DFT results

Formula	Symmetry	Case	Method	Result
TaRb$_{2}$SCl$_{5}$	I4mm, no. 107	-	r2SCAN+rVV10	calculated E$_{g}$ (direct) 2.50 eV; calculated band gap with SOC 2.45 eV
AuPd$_{3}$	Imm2, no. 44	-	r²SCAN	μ_0M_s 0.16 T; electron spin polarisation at ε$_{F}$ -65 %
KP	P2$_{1}$2$_{1}$2$_{1}$, no. 19	neutral K vacancy, Wyckoff 4a, (x, y, z) = (0.17, 0.34, 0.78), K-rich chemical potentials	r2SCAN+rVV10	unrelaxed formation energy E$_{f}$ 1.88 eV
ZnCu$_{2}$GeTe$_{3}$S	Cm, no. 8	substitutional F impurity at the Te site, 2a site (0.61, 0, 0.2), most favorable growth conditions for the defect	r2SCAN+rVV10 with HSE06 band edges	defect formation enthalpy with the Fermi energy at midgap 1.49 eV
RuInMg$_{2}$O$_{6}$	R3, no. 146	-	r²SCAN	compression modulus 159 GPa
Hf$_{4}$GeC$_{2}$Bi	P$\bar{6}$m2, no. 187	-	r²SCAN	mean density of states in a window of roughly ±0.4 eV centred on E$_{F}$ 0.398 states/eV per atom
NiCa$_{2}$N$_{2}$	I4/mmm, no. 139	(110) facet, terminated by NiCa2N2 over NiCa2N2	r²SCAN	calculated surface bandgap E$_{g}$ 0.93 eV
In$_{4}$ZnBa$_{5}$	P4/mmm, no. 123	-	r²SCAN	hyperbolic bandwidth 0.00 eV; mean imaginary part of the interband dielectric function from 800 to 2500 nm 25
Ti$_{4}$CP$_{2}$N	P$\bar{3}$m1, no. 164	-	PET-OMAD-S (machine-learned potential)	c$_{44}$ 186.6 GPa; polycrystalline Poisson's ratio ν (Hill average) 0.230; v$_{L}$ (polycrystal) 8.668 km s⁻¹; polycrystalline shear wave velocity 5.134 km s⁻¹; Debye temperature from elastic constants 739.4 K
ZrAlN$_{2}$	P4/mmm, no. 123	-	r²SCAN	volumetric mass density 5.65 g cm⁻³; E$_{hull}$ (compound itself excluded from the hull) 513 meV/atom; cohesive energy per atom 5.99 eV per atom; density of states at the Fermi level 0.21 per eV per atom
SnGaAuZr	Pmmm, no. 47	-	r²SCAN	ω$_{p}$ 5.28 eV; √⟨v_F²⟩ 7.40 ×10⁵ m/s; bulk resistivity × electron mean free path 14.2 ×10⁻¹⁶ Ω m²; minimum unscreened plasma frequency 4.58 eV; largest principal value of ω$_{p}$ 6.15 eV; ρ$_{0λ}$ along the best axis 10.8 ×10⁻¹⁶ Ω m²
Li2H6PtO6	P-3	-2.25% biaxial strain in the (0001) plane	G0W0+BSE	n at 589 nm including e–h interaction 1.829